Simulation summary

We ran hybrid DFT (HSE06) on Sr5Sb2OTe [P4/mmm] and found that its unit cell volume is 292.8 Å³, its number of formula units Z is 1 and its volume per atom is 32.53 Å³.
When Pd5HfSc4 [P4/mmm] is calculated with DFT (r2SCAN), the unit cell volume is 180.2 Å³ and the number of formula units Z is 1.
When Ge3Si [C2/m] is calculated with MACE-MPA-0 (machine-learned potential), the unit cell volume (32 atoms) is 720.0 Å³ and the volume per atom is 22.50 Å³.
We ran MACE-MPA-0 (machine-learned potential) on SnBaS3 [Pnma] and found that its unit cell volume (20 atoms) is 511.0 Å³ and its volume per atom is 25.55 Å³.
We ran DFT (r2SCAN) on PdO2 [P42/mnm] and found that its unit cell volume is 64.20 Å³ and its number of atoms in the cell is 6.
When Hf7Sc6SrN14 [R-3] is calculated with DFT (r2SCAN), the unit cell volume (hexagonal axes) is 996.2 Å³ and the number of atoms in the cell is 84.
When ThB4 [P4/mbm] is calculated with DFT (r2SCAN), the unit cell volume (Z = 4) is 217.2 Å³ and the volume per atom is 10.86 Å³.
When AlB2-type TiB2 is calculated with DFT (PBE), the unit cell volume is 25.70 Å³ and the number of formula units Z is 1.
We ran MACE-MPA-0 (machine-learned potential) on In3GaTe4 [I422] and found that its unit cell volume is 520.5 Å³ and its number of formula units Z is 2.
We ran GAM on Ni2Co3GeSi4 [Amm2] and found that its unit cell volume is 212.9 Å³ and its number of formula units Z is 2.
When GaRhRuSc [F-43m] is calculated with DFT (r2SCAN), the unit cell volume (Z = 4) is 236.8 Å³ and the volume per atom is 14.80 Å³.
We ran PET-OMAD-S (machine-learned potential) on NiAs-type PtBi [P63/mmc] and found that its unit cell volume is 90.34 Å³, its number of atoms in the cell is 4 and its volume per atom is 22.58 Å³.